Q: What does r2SCAN+rVV10 give for TlTaH$_{2}$Cl$_{8}$ in #2?
A: The unit-cell volume is 301.6 Å³ and the number of formula units Z is 1.